Compound; Space group; System; Theory; Remark; Result
Ca2GaAl; Cmcm; -; r2SCAN; metallic, and in good metals electrons carry most of the heat; "electronic thermal conductivity κ_e at 300 K estimated using the Wiedemann-Franz law 21 W/m-K; Pugh's ratio B/G 1.44; compressional wave velocity 5.38 km/s; transverse acoustic velocity 3.23 km/s; mean sound velocity v_m 3.57 km/s; Debye temperature (Θ_D) 366 K; theoretical minimum κ_L 0.78 W/m-K"
Ge1 Hf2; I4/mcm; substitutional Sb impurity at the Ge site, site fraction 1/8; PBEsol; -; substitution energy 0.86 eV
LuZnPO; R-3m; -; r2SCAN; -; average electron effective mass 0.36 mₑ
ThCN; C2/m; -; r2SCAN; -; "rms atomic displacement of thorium per Cartesian direction at 0 K 0.027 Å; rms atomic displacement of carbon per Cartesian direction at 0 K 0.072 Å; rms atomic displacement of nitrogen per Cartesian direction at 0 K 0.055 Å"